DFT results

Within r2SCAN, BeCdP4Sn2 in I-4 is found to have a hole effective mass in the Fröhlich model of 0.36 m₀ and a m_e* (Fröhlich model) of 0.27 m₀. Within r2SCAN, 2H-molybdenum(IV) selenide in P6_3/mmc is found to have a hole effective mass in the Fröhlich model of 0.93 m₀ and a m_e* (Fröhlich model) of 0.60 m₀. Within r2SCAN, takedaite (tricalcium borate) is found to have a hole effective mass in the Fröhlich model of 2.1 m₀ and a m_e* (Fröhlich model) of 0.54 m₀. GaAlN2 in P3m1 was studied in r2SCAN, where its hole effective mass in the Fröhlich model equals 1.5 m₀ and its m_e* (Fröhlich model) equals 0.25 m₀.